formula; symmetry; functional; result
TiSc3N4; Cmmm; revTPSS; "unit cell volume 174.0 Å³; number of atoms in the cell 16"
MoInAuS4; P2; r2SCAN+rVV10; "unit cell volume 1275 Å³; number of formula units Z 8"
BaCa2Sn; Cmcm; GGA-PBEsol; unit cell volume (Z = 4) 610.9 Å³
Na2Rb3H5; Immm; r²SCAN; "unit cell volume 402.0 Å³; number of formula units Z 2"
FeK6F12; R-3; r2SCAN+U; "unit cell volume (hexagonal axes) 1045 Å³; number of formula units Z 3; volume per atom 18.33 Å³"
CsCl-type RuSi; Pm-3m; r²SCAN; "unit cell volume (Z = 1) 24.72 Å³; volume per atom 12.36 Å³"
Ga6P5N; P31m; GGA-PBE; "unit cell volume 228.4 Å³; number of atoms in the cell 12"
lithium hexafluorotantalate (LiTaF6); Fm-3m; r²SCAN; "unit cell volume 478.8 Å³; number of atoms in the cell 32"